1. Tl2PtTe3O12 (R-3m, no. 166): r2SCAN meta-GGA m_h* (ab plane) 3.6 mₑ, m_h* along c 1.7 mₑ